## cubic Co22B6Sb [No. 225]
r2SCAN results
energy above hull: 88 meV/atom
cohesive energy: 4.99 eV/atom
states at Fermi level: 0.53 per eV per atom
unenhanced Sommerfeld coefficient: 36.2 mJ/(mol K²)
density: 8.58 g/cm³
formation energy with spin-orbit coupling: -0.037 eV/atom

## Ni14RhGe [Amm2]
r2SCAN results
energy above hull: 52 meV/atom
cohesive energy: 4.68 eV/atom
states at Fermi level: 1.09 per eV per atom
unenhanced Sommerfeld coefficient: 41.0 mJ/(mol K²)
density: 9.44 g/cm³

## rhombohedral Sc3MnRh4 [No. 166]
r2SCAN results
energy above hull: 3 meV/atom
cohesive energy: 5.58 eV/atom
states at Fermi level: 0.24 per eV per atom
unenhanced Sommerfeld coefficient: 4.48 mJ/(mol K²)
density: 7.86 g/cm³

## monoclinic Pd5AuH4 [No. 12]
r2SCAN results
energy above hull: 8 meV/atom
cohesive energy: 3.43 eV/atom
states at Fermi level: 0.23 per eV per atom
unenhanced Sommerfeld coefficient: 5.5 mJ/(mol K²)
density: 11.34 g/cm³
formation energy with spin-orbit coupling: -0.099 eV/atom

## tetragonal SrPd2Ga2 [No. 129]
r2SCAN results
energy above hull: 19 meV/atom
cohesive energy: 3.89 eV/atom
states at Fermi level: 0.48 per eV per atom
unenhanced Sommerfeld coefficient: 5.65 mJ/(mol K²)
density: 7.33 g/cm³

## orthorhombic Ti2Co3Pt3 [No. 47]
r2SCAN results
energy above hull: 6 meV/atom
cohesive energy: 5.70 eV/atom
states at Fermi level: 0.30 per eV per atom
unenhanced Sommerfeld coefficient: 5.60 mJ/(mol K²)
density: 13.28 g/cm³
formation energy with spin-orbit coupling: -0.624 eV/atom

## Sc2CrFe5B2 [P4212]
r2SCAN results
energy above hull: 219 meV/atom
cohesive energy: 4.83 eV/atom
states at Fermi level: 0.38 per eV per atom
unenhanced Sommerfeld coefficient: 9.0 mJ/(mol K²)
density: 6.07 g/cm³

## tetragonal La2Cu3GaAl4 [No. 115]
r2SCAN results
energy above hull: 45 meV/atom
cohesive energy: 4.16 eV/atom
states at Fermi level: 0.42 per eV per atom
unenhanced Sommerfeld coefficient: 9.8 mJ/(mol K²)
density: 5.64 g/cm³